{"compound": "tetragonal Y₂PtCu₃Ga₄", "space_group": "P4̄m2, tetragonal", "method": "r2SCAN", "interband ε2 (0.5 eV)": 76, "interband ε2 (0.75 eV)": 42, "interband ε2 (1 eV)": 32, "interband ε2 (1.25 eV)": 25, "interband ε2 (1.5 eV)": 18, "interband ε2 (2 eV)": 11}